First-principles data

Within vdW-DF2, RhTeBr [P3m1] is found to have a reciprocal of the direction-averaged inverse hole effective mass of 1.039 mₑ, an arithmetic mean of the Voigt and Reuss shear moduli of 13.59 GPa, a polycrystalline Young's modulus (Hill) of 35.14 GPa, an elastic stiffness c11 of 81.24 GPa and an elastic stiffness c12 of 26.63 GPa. Within GAM, SrCa$_{2}$Se$_{3}$ [P-3m1] is found to have a reciprocal of the direction-averaged inverse hole effective mass of 0.444 mₑ, an arithmetic mean of the Voigt and Reuss shear moduli of 28.10 GPa, a polycrystalline Young's modulus (Hill) of 68.76 GPa, an elastic stiffness c11 of 77.39 GPa and an elastic stiffness c12 of 22.54 GPa. HfAuIn [F-43m] was studied in TM (remark: doubtful: the gap is so narrow that the bands may be inverted), where its reciprocal of the direction-averaged inverse hole effective mass equals 0.706 mₑ. boron phosphide (BP) [P6$_{3}$/mmc] (+0.75% equibiaxial strain in (0001)) was studied in HLE17, where its reciprocal of the direction-averaged inverse hole effective mass equals 0.544 mₑ. Pb$_{2}$Nb$_{2}$O$_{7}$ [C2/m] was studied in LAK, where its reciprocal of the direction-averaged inverse hole effective mass equals 0.996 mₑ. Ag$_{3}$Al$_{2}$GaSe$_{6}$ [C2] was studied in vdW-DF3-opt1, where its reciprocal of the direction-averaged inverse hole effective mass equals 0.148 mₑ. Within DFT-LDA, NaKPdC$_{2}$ [P3m1] (remark: doubtful) is found to have a reciprocal of the direction-averaged inverse hole effective mass of 0.738 mₑ. Within SOGGA, CsBrF$_{2}$ [R-3m] (remark: doubtful) is found to have a reciprocal of the direction-averaged inverse hole effective mass of 3.269 mₑ.